DFT results

[r2SCAN+rVV10] FrLiPo in P4/nmm: Fr RMS displacement per axis at 0 K = 0.045 angstrom, Li RMS displacement per axis at 0 K = 0.102 angstrom, Po RMS displacement per axis at 0 K = 0.041 angstrom
[r2SCAN] TbB2C2 in P4/mbm: stiffness matrix element C11 = 527 GPa, stiffness matrix element C12 = 207 GPa, stiffness matrix element C13 = 46.8 GPa, stiffness matrix element C33 = 237 GPa, stiffness matrix element C44 = 99.5 GPa, stiffness matrix element C66 = 185 GPa
[r2SCAN] Rh5PdAl4 in P4/mmm: absorptive part of the interband relative permittivity at 3 eV = 12, absorptive part of the interband relative permittivity at 5 eV = 5.1
[r2SCAN] cerium gallate in R-3c: mean atomic volume = 11.7 Å³/atom
[r2SCAN+rVV10] Ba2AlSbTe5 in Pnma: m*_DOS (electrons) = 1.3 m0, conduction band effective density of states N_c at 300 K = 3.6e+19 cm⁻³, gap to the next-higher conduction band = 0.00 eV, m_h = 1.9 m0, effective hole mass for density of states calculations = 5.5 m0, effective DOS N_v (T = 300 K) = 3.2e+20 cm⁻³
[r2SCAN+SOC] Cs2ZnSnTe4 in I-42m: mean atomic volume = 39.2 Å³/atom
[r2SCAN] Co3ZnN in Pm-3m, (111) surface: surface formation energy = 1.83 J m-2
[EAM (force field)] ZrNi2Al5 (100) in I4/mmm, 6.0 Å thick film: surface formation energy = 1.14 J m-2
[r2SCAN] CaCu3Ru4O12 in Im-3: g(E_F) = 0.31 per eV per atom
[r2SCAN] MgPd2Ga8 in C2/m: average Bader volume of Mg = 7.2 Å³, average Bader volume of Pd = 21.5 Å³, average Bader volume of Ga = 18.8 Å³
[r2SCAN+rVV10] Pt2Se3S in P-3m1, T = 300 K: κ_L = 33 W m-1 K-1, k_L (no isotope scattering) = 34 W m-1 K-1, phonon thermal conductivity for a grain size of 100 nm = 14 W m-1 K-1, lattice thermal diffusivity α_L = 18 mm²/s, volumetric specific heat at constant volume = 1.86 MJ/(m³ K), heat-capacity-weighted anharmonic linewidth (% of frequency) = 0.29
[MACE-MPA-0+D3(BJ) (machine-learned potential)] InSiTe3 in P-31m, -2.4% [1-100] uniaxial strain: strain energy per atom = 3.126 meV/atom, applied uniaxial stress (σ > 0 for tension) = -1.364 GPa